First-principles data

Calculations on Sr8PtGa2 in C2/m with r2SCAN+rVV10 yield a density of states at the Fermi energy including spin-orbit interaction of 0.57 per eV per atom.
With r2SCAN meta-GGA, we obtain for Ir2La3 in R-3 a mean atomic volume of 26.7 Å³/atom.
With r2SCAN+rVV10, we obtain for Na8PaO6 in R-3 a mean atomic volume of 18.4 Å³/atom.
With r2SCAN+U, we obtain for CaCoLa2O6 in P21/c an energy above hull (E_hull) of 36 meV atom⁻¹ and a ρ of 6.10 g/cm³.
With r2SCAN + SOC, we obtain for As4Mg in P41212 (remark: The undoped crystal's own electrons and holes change the coefficient by 10 μV/K or more up to 10¹⁸ per cm³ at 900 K, and the second set's often at heavier doping and lower temperature too. Those values hang on the gap, and on giving electrons and holes the same relaxation time. r2SCAN usually makes a gap too narrow. HSE06 gives these bands a gap of 1.45 eV) an undoped thermopower S at 600 K with relaxation time inversely proportional to the DOS of -115 μV K⁻¹ and an undoped thermopower S at 900 K with relaxation time inversely proportional to the DOS of -226 μV K⁻¹.
Calculations on H4KMgRb in I4mm (at 10 GPa) with PBEsol+D3(BJ) yield a calculated band gap of 3.55 eV.
Calculations on holes in BaCaTe3Zn in Cmcm with HSE06 + SOC yield a (S²σ/τ)_max at T = 300 K subject to abs(S) ≥ 100 μV/K of 4.8 ×10¹⁰ W/(m K² s).
Calculations on a neutral missing Te atom (v_Te) in BiCuOTe in P4/nmm (Te-rich) with r2SCAN meta-GGA yield a variation of the total magnetic moment of 0.0 Bohr magnetons.